Calculated properties

FeB-type TiSi (001) surface (Pnma, orthorhombic) by DFT (r2SCAN) -> electron work function 3.95 eV
zircon-type YAsO4 (I41/amd), electrons by HSE06 with spin–orbit coupling -> thermopower at 600 K for a doping level of 1e+18 cm⁻³ -487 uV/K, thermopower at 600 K for a doping level of 1e+19 cm⁻³ -291 uV/K, thermopower at 600 K for a doping level of 1e+20 cm⁻³ -120 uV/K
CsNaSeF6 (P312, trigonal), +1% biaxial strain in the (0001) plane by DFT-PBEsol -> total (electronic + ionic) dielectric constant 8.4
HgCrTeO6 (C2/c, monoclinic) by DFT (r2SCAN) -> Cr-projected spin moment magnitude from a calculation with spin-orbit coupling 1.65 μB
scandium aluminum oxide (Sc9Al3O2) (P-3m1, trigonal) by r2SCAN+rVV10 -> largest atom-resolved magnetic moment 0.24 μB, μ_0M_s 0.17 T, magnitude of the spin polarisation P at the Fermi energy 13 %, FM stabilisation energy against the most favourable competing order 6 meV per magnetic atom
Gd2CBr2 (P-3m1, trigonal) by hybrid DFT (HSE06) -> theoretical band gap 0.97 eV
Mg-Rh-Zn compound Mg6RhZn (I4/mmm, tetragonal) by DFT (r2SCAN) -> shear modulus 32.6 GPa, Young's modulus E 81.9 GPa, Poisson's ratio 0.25, theoretical density 3.47 g/cm³, bulk modulus (K) 54.6 GPa, elastic anisotropy index Aᵁ 3.2
Mg-Zr-Rh compound Mg3ZrRh4 (P4/mmm, tetragonal) by DFT (r2SCAN) -> principal EFG component Vzz at the Zr site 0.42 ×10²¹ V/m², EFG asymmetry parameter η at the Zr site 0.00, magnitude of the Zr quadrupole coupling constant 1.77 MHz, highest NQR transition frequency for Zr 0.532 MHz, principal EFG component Vzz at the Rh site -3.71 ×10²¹ V/m², EFG asymmetry parameter η at the Rh site 0.80
calcium neptunium oxide (Ca2NpO5) (C2/c, monoclinic) by DFT (r2SCAN) -> ΔE to next VB (same spin) 0.00 eV, E_VBM − E_VBM(opposite spin) 0.59 eV
Co2NiMgN (P4/mmm) by hybrid DFT (HSE06) (remark: doubtful: the cell isn't fully relaxed) -> bulk modulus 164 GPa
Sr3Al3Ge2SbO14 (P321, trigonal), Si dopant on an Al site, in the growth that favours it most by r2SCAN with HSE06 band edges -> midgap formation energy -0.22 eV
Cd4HgZnTe6 (P3m1) by DFT-PBEsol -> G_VRH 14.95 GPa, E_VRH 40.18 GPa, c11 63.01 GPa, c12 34.54 GPa, c13 28.37 GPa
tantalum ruthenium arsenide (TaRuAs) (F-43m, cubic) by DFT (LDA) -> electron band mass 0.29 m_e
sodium lithium zinc sulfide (NaLiZnS2) (P3m1, trigonal) by DFT (r2SCAN) -> electron band mass 0.23 m_e
Y-Ni-Ru compound Y6NiRu5 (Cmmm, orthorhombic) by DFT (r2SCAN) -> distance between the nearest yttrium and ruthenium atoms 2.92 Å, distance between the nearest yttrium and nickel atoms 2.94 Å
LaPS (Pnma, orthorhombic) by the RPA on a reaction (on r2SCAN's orbitals) -> reaction energy ΔE for decomposition releasing solid S in the random-phase approximation 2.06 eV per S atom
tetragonal YSi2, isolated Pt impurity by DFT (r2SCAN) (remark: it replaces Si) -> solution energy at the solubility limit -0.75 eV, volume difference relative to the pure host -1.6 Å³ per solute atom, maximum binding energy between the solute and a neighbouring vacancy -1.00 eV
SbP5O14 (Pnma, orthorhombic), S dopant on an O site, site 8d at 0.01 0.63 0.16 by r2SCAN with HSE06 band edges (remark: further charges may be stable) -> donor level (0/+1) above Ev 1.85 eV, donor level (0/+1) below Ec 4.48 eV
cesium potassium titanium fluoride (Cs2KTiF6) (Immm, orthorhombic), (001) surface, terminated by F over 2 Cs, from the bulk band edges by r2SCAN+U -> surface electron affinity (EA) 0.67 eV
Co-Pt-Ni compound Co2Pt6Ni (Fmmm, orthorhombic), (010) surface, 5.6 Å film by BEEF-vdW (remark: doubtful: it includes the strain energy of another functional's geometry) -> surface energy γ 1.55 J/m2
UB4O8 (C2/c, monoclinic) by r2SCAN+U -> largest phonon frequency in the Brillouin zone 1270 cm⁻¹, ωLO,max at Γ 1258 cm⁻¹, ⟨ωph⟩ 631 cm⁻¹, θD (from mean phonon frequency) 1210 K, width of the widest forbidden frequency range between phonon bands 0 cm⁻¹, energy of zero-point lattice vibrations 117.3 meV per atom
Bi3SbSeTe5 (R3m, rhombohedral), +2% biaxial strain in the (0001) plane by DFT (LDA) -> theoretical band gap 0.26 eV
P-4m2 Si3Ge(110) [diamond structure (100)] on R-3c lanthanum aluminate (01-12), lattice match 3 by r2SCAN+rVV10 -> shortest distance across the interface 1.65 Å
Co-Pt-Zn compound CoPt2Zn (P4/mmm, tetragonal) by DFT (r2SCAN) -> cohesive energy Ec 4.76 eV/atom, theoretical density 15.49 g/cm³, DFT+SOC formation energy -0.349 eV/atom